Computed values

| crystal | symmetry | method | remark | result |
|---|---|---|---|---|
| Y10FeIn3 | P63/mmc | DFT-PBE | - | net moment 0.00 μB/formula unit |
| GdThAsO2 | #64 | DFT (r2SCAN) | - | magnetic moment 0.00 μB per formula unit |
| La2Co2S5 | #36 | r²SCAN+rVV10 | - | magnetic moment 0.00 μB per formula unit |
| MgPt5Si | #123 | DFT (r2SCAN) | - | magnetic moment 0.00 μB per formula unit |
| Mn4NI5 | #82 | r²SCAN+U | - | magnetic moment 0.00 μB/formula unit |
| Rb6Cu2Pd7S12 | #10 | r²SCAN+rVV10 | - | magnetic moment 0.00 μB per formula unit |
| O'3-NaNiO2 | C2/m | WC | other calculations of this phase find no net moment | total spin moment per formula unit 1.00 μB |
| BaSrLaFeO6 | #216 | hybrid DFT (HSE06) | not the ground state | net moment 3.0 μB/formula unit |
| BaPbFeNbO6 | Pmn21 | DFT (r2SCAN) | - | total magnetic moment per formula unit 0.00 μB |
| Eu3In2C2 | I4/mmm | DFT (r2SCAN) | - | magnetic moment 22.15 μB per formula unit |
| IrZn3 | #221 | DFT (r2SCAN) | - | total magnetic moment per formula unit 0.00 μB |
| Fe3Al | #225 | hybrid DFT (HSE06) | doubtful: the cells may be in different spin or electronic states, so their differences needn't come from the stated change | magnetic moment per formula unit 8.49 μB |
| Cs2MnO4 | #62 | r²SCAN+U | - | total spin moment 1.00 μB per formula unit |
| brannerite-type ZnV2O6 | C2/m | r²SCAN+U | - | net magnetic moment 0.00 μB/formula unit |
| Ho3Hg | #82 | DFT (r2SCAN) | 4f moments left out; the magnetic order is undecided | magnetic moment 0.69 μB per formula unit |
| TiN | #221 | hybrid DFT (HSE06) | - | total magnetic moment per formula unit 0.30 μB |